First-principles data

Task: estimate the DFT-r2SCAN result for Er3Pt2Ga9 (Immm).
Answer: heat of formation -0.75 eV per atom

Q: What does r²SCAN+rVV10 give for Ba₂PtSe (P4/mmm, #123)?
A: The heat of formation is -1.52 eV per atom.

Task: estimate the DFT-r2SCAN result for Zr₂Nb₂Rh (I4/mmm, #139).
Answer: Zr 4d contribution to N(EF) in states per eV per Zr atom 0.84, Nb 4d contribution to N(EF) in states per eV per Nb atom 0.98 and Rh 4d contribution to N(EF) in states per eV per Rh atom 0.44

Q: What does r²SCAN+rVV10 give for Tl₃La₂ScSe₆ (C2/m, #12)?
A: The convex hull distance ΔE_hull is 20 meV per atom, the cohesive energy per atom is 4.56 eV per atom, the D_calc is 6.58 g/cc and the formation energy per atom including spin-orbit coupling is -1.526 eV per atom.

Task: estimate the DFT-r2SCAN result for Ba₃YPt₂O₉ (P3̄m1, #164).
Answer: magnetization 0.055 T and spin polarisation P(EF) -91 %

Q: What does r²SCAN+rVV10 give for Nb₂CSe₂ (R3̄m, #166)?
A: The ⟨q_Bader⟩(Nb) is 1.66 e, the ⟨q_Bader⟩(C) is -1.89 e and the ⟨q_Bader⟩(Se) is -0.71 e.

Q: What does DFT-r2SCAN give for the (311) surface plane of Ba₆Sn₂NH (Fm3̄m, #225)?
A: The E_surf is 0.56 J m⁻².

Task: estimate the r²SCAN+U shifted to the HSE06 gap result for Ba₄ScU₃O₁₂ (C2/m, #12).
Answer: index of refraction at 8° to the a-axis for a wavelength of 589 nm 2.26, b-axis refractive index at 589 nm 2.28 and n (λ = 589 nm, E nearly ⊥ ab) 2.66